DFT results

## Sr-Au-Al compound Sr2Au5Al5 (Amm2)
r²SCAN results
theoretical band gap including spin-orbit coupling: 0.00 eV

## Hf-Mo-Al compound Hf2MoAl3 (R-3m)
r²SCAN results
theoretical band gap including spin-orbit coupling: 0.00 eV

## Zr-Ir-Pd compound Zr6IrPd (I4/mmm)
r²SCAN results
theoretical band gap including spin-orbit coupling: 0.00 eV

## V4Mn3Ir (Pmmm)
r²SCAN results
theoretical band gap including spin-orbit coupling: 0.00 eV

## AgCuHgSnSe4 (I-4)
r2SCAN+rVV10 results
theoretical band gap including spin-orbit coupling: 0.00 eV

## InTe2 (Cmcm)
HSE06 results
theoretical band gap including spin-orbit coupling: 0.00 eV

## Y-Ru-Pt-Al compound Y2RuPtAl4 (Amm2)
r²SCAN results
theoretical band gap including spin-orbit coupling: 0.00 eV

## Sc0.75Y0.25AlO3 (Pnma), disordered solid solution
HSE06 results
theoretical band gap including spin-orbit coupling: 6.56 eV
theoretical lowest direct bandgap: 6.77 eV
theoretical E_g bowing factor: 1.45 eV

## ordered Ta0.5Nb0.5W2Mo (P-4m2)
r²SCAN results
theoretical band gap including spin-orbit coupling: 0.00 eV

## La6IrP2Se3 (C2/m)
r2SCAN+rVV10 results
theoretical band gap including spin-orbit coupling: 0.00 eV

## Mg-Ir-Zn compound Mg3IrZn8 (R3m)
r²SCAN results
theoretical band gap including spin-orbit coupling: 0.00 eV

## BaPt2BiSb (barium platinum bismuth antimonide) (P21/m)
HSE06 results
theoretical band gap including spin-orbit coupling: 0.00 eV